BaAg2GeSSe3 (P1) | BEEF-vdW | hole mass (harmonic mean over directions): 0.432 m_e